With r2SCAN+rVV10, we obtain for RbK4Bi2 (R-3m) a unit-cell volume (hexagonal axes) of 1857 Å³ and a number of atoms in the cell of 42.
With r2SCAN+U, we obtain for NiCoRhO4 (P4122) a volume of the conventional unit cell of 297.4 Å³, a number of formula units Z of 4 and a volume per atom of 10.62 Å³.
Calculations on U3O6S2 (Amm2) with r2SCAN+U yield a unit-cell volume of 386.1 Å³, a number of atoms in the cell of 22 and a volume per atom of 17.55 Å³.
Calculations on Ti3Ru2Pt (P4/mmm) with MACE-MPA-0 (machine-learned potential) yield a volume of the conventional unit cell (6 atoms) of 90.03 Å³ and a volume per atom of 15.00 Å³.
Calculations on RuFe3C4 (R3) with PET-OMAD-S (machine-learned potential) yield a cell volume V (hexagonal axes) of 205.1 Å³ and a number of atoms in the cell of 24.
Calculations on In2PSb (R3m) with PET-OMat-S (machine-learned potential) yield a cell volume V (hexagonal axes) of 376.4 Å³ and a number of atoms in the cell of 12.
With r2SCAN+D4, we obtain for rock-salt BaO (Fm-3m) a cell volume V of 169.2 Å³ and a number of formula units Z of 4.
With r²SCAN, we obtain for Fe2CrSe4 (P-1) a cell volume V (Z = 1) of 137.8 Å³.